MgPtO3 [R3c] by r2SCAN+SOC (remark: The undoped crystal's own electrons and holes change the coefficient by 10 μV/K or more up to 10¹⁸ per cm³ at 900 K, and the second set's often at heavier doping and lower temperature too. Those values hang on the gap, and on giving electrons and holes the same relaxation time. r2SCAN usually makes a gap too narrow. HSE06 gives these bands a gap of 2.71 eV) → undoped Seebeck coefficient α at 900 K (scattering rate ∝ DOS) -452 μV K⁻¹
Rb2Li2SiO4 [P-1, triclinic] by r²SCAN → largest eigenvalue of κ_lat (r2SCAN, phonon BTE, T = 300 K) 1.54 W/(m·K)
Pd4AgSn [C2/m, monoclinic] by r²SCAN → R(450 nm) 50 %, R(550 nm) 56 %, R(633 nm) 62 %, R(650 nm) 63 %
lithium vanadium pyrophosphate [P21, monoclinic] by r2SCAN+U → shear elastic modulus 49.0 GPa, tensile modulus 119 GPa, Poisson's ratio 0.21, density 2.96 g/cc, bulk modulus 62.5 GPa, universal anisotropy index (5G_V/GR + KV/KR − 6) 0.90
Tl2HgNpCl6 [R3, rhombohedral] by r2SCAN+rVV10 → VB effective density of states at 300 K 1.7e+20 cm⁻³, spacing between the uppermost valence band and the next one of like spin 0.08 eV, absolute energy difference between the majority- and minority-spin VBMs 0.29 eV
amorphous Zr51B20Si15P14 by r²SCAN (remark: a learned potential made the glass) → density 5.564 g/cc, formation energy E_f -0.700 eV/atom
Ba2NbF8 [Cm] by HSE → largest absolute integrated magnetization in any Nb atomic sphere 0.50 μB
BiTi2O5 [P21/m] by r2SCAN+U+rVV10 → total magnetic moment per atom 0.00 μB per atom
GeH on BiBrTe by r2SCAN+rVV10 with HSE06 band edges → Ec(GeH) - Ec(BiBrTe) 1.37 eV
C3H9AsN6O4 [P-1], (1-11) surface, ending in H over O, from the bulk band edges by HSE → E_vac − E_CBM 1.57 eV
zinc titanium nitride [P3m1, trigonal] by HSE → total magnetic moment per atom 0.00 μB per atom
Ba2Pd5B4 [C2/m, monoclinic] by r²SCAN → Re(ε) at 633 nm 5.3, Im(ε) at 633 nm 16